Calculated properties

According to DFT (PBEsol), rhombohedral In2Al3P2Sb3 (space group R3m) has a volume of the unit cell (hexagonal axes) of 825.9 Å³ and a number of formula units Z of 3. At the DFT (PBEsol) level, trigonal GeSi3 (space group P3m1) shows a unit-cell volume of 82.97 Å³ and a number of formula units Z of 1. At the DFT (PBEsol) level, Cr3Si-type Nb3Si shows a unit-cell volume (Z = 2) of 129.6 Å³. According to hybrid DFT (HSE06), KMgBi (space group P4/nmm) has a unit-cell volume of 202.3 Å³ and a number of atoms in the cell of 6. At the DFT (PBEsol) level, tetragonal ScTiN2 (space group P4/mmm) shows a cell volume (Z = 1) of 40.61 Å³ and a volume per atom of 10.15 Å³. According to r2SCAN+U, Na2FeReO6 (space group R-3) has a conventional cell volume (hexagonal axes, Z = 3) of 331.5 Å³. According to DFT (PBEsol), layered antiperovskite Li7O2Br3 has a unit cell volume of 327.6 Å³, a number of formula units Z of 2 and a volume per atom of 13.65 Å³. At the r2SCAN+rVV10 level, orthorhombic EuBrCl (space group Pnma) shows a volume of the unit cell of 314.5 Å³ and a number of atoms in the cell of 12. According to r2SCAN+rVV10, triclinic SnGe5 (space group P-1) has a unit cell volume of 293.3 Å³, a number of atoms in the cell of 12 and a volume per atom of 24.44 Å³. According to DFT (r2SCAN), NiRh2Ir3 (space group C2/c) has a volume of the unit cell of 325.4 Å³, a number of atoms in the cell of 24 and a volume per atom of 13.56 Å³. According to DFT (r2SCAN), orthorhombic Mo2SeS3 (space group Pnma) has a unit cell volume of 473.8 Å³ and a number of formula units Z of 4. At the MACE-MPA-0+D3(BJ) (machine-learned potential) level, SiO2 (space group I-4) (remark: doubtful) shows a unit cell volume (Z = 8) of 375.3 Å³. At the SevenNet-0 (machine-learned potential) level, tetragonal TiWRh3Co3 (space group P-4m2) shows a unit cell volume of 105.7 Å³ and a number of formula units Z of 1. At the DFT (r2SCAN) level, orthorhombic CdHg2STe2 (space group C222) shows a unit cell volume (12 atoms) of 344.1 Å³. According to rev-vdW-DF2, trigonal In4Al2N3Sb3 (space group P3m1) has a cell volume V (Z = 1) of 250.4 Å³ and a volume per atom of 20.87 Å³. According to DFT (r2SCAN), tetragonal YNiIrGe2 (space group P4/nmm) has a volume of the conventional unit cell (Z = 2) of 165.1 Å³. According to DFT (r2SCAN), tetragonal V2CrCo (space group P4/mmm) has a unit cell volume (Z = 1) of 48.40 Å³. At the rev-vdW-DF2 level, monoclinic AuTlBr4 (space group C2/m) shows a volume of the unit cell of 394.1 Å³ and a number of atoms in the cell of 12. At the DFT (LDA) level, LiAlSi (space group F-43m) shows a unit cell volume (12 atoms) of 200.8 Å³ and a volume per atom of 16.74 Å³. According to PET-OMAD-S (machine-learned potential), chalcopyrite CdSiP2 has a volume of the unit cell (Z = 4) of 334.7 Å³ and a volume per atom of 20.92 Å³. At the hybrid DFT (HSE06) level, YPd (space group Cmcm) shows a cell volume V (Z = 4) of 179.7 Å³. According to PET-MAD-S 1.6 (machine-learned potential), KMgSbCl6 (space group P312) has a unit cell volume of 267.4 Å³ and a number of atoms in the cell of 9. At the DFT (PBEsol) level, monoclinic ordered Hf0.25Ti0.75Si (space group Pm) shows a unit-cell volume of 121.2 Å³ and a number of atoms in the cell of 8. At the r2SCAN+rVV10 level, monoclinic C7H7Br2N (space group P21/c) shows a volume of the conventional unit cell (Z = 4) of 790.8 Å³. At the DFT (PBEsol) level, orthorhombic LaAuZn2Al (space group Imm2) shows a unit cell volume (Z = 2) of 197.7 Å³. According to DFT (r2SCAN), rhombohedral Ti8NbV15O56 (space group R3) has a unit cell volume (hexagonal axes, Z = 3) of 3756 Å³. At the DFT (PBEsol) level, K2Pb2Ge2O7 (space group P-3) shows a unit cell volume of 229.3 Å³ and a number of atoms in the cell of 13. According to DFT (r2SCAN), Hg2SSe (space group P-4m2) has a volume of the conventional unit cell of 112.1 Å³ and a number of formula units Z of 1. According to PET-MAD-S 1.6 (machine-learned potential), orthorhombic InNbCl5 (space group Imma) has a unit cell volume (28 atoms) of 925.8 Å³. At the r2SCAN+U level, tetragonal Sr5La2Mn2O10 (space group I4/mmm) shows a unit-cell volume of 594.7 Å³, a number of atoms in the cell of 38 and a volume per atom of 15.65 Å³. According to Stillinger-Weber (force field), orthorhombic Hg3Zn3Se2Te4 (space group Pmm2) has a unit cell volume (Z = 1) of 346.2 Å³. At the DFT (PBEsol) level, orthorhombic BaSr3TiCoO8 (space group Amm2) shows a conventional cell volume of 369.2 Å³, a number of formula units Z of 2 and a volume per atom of 13.19 Å³.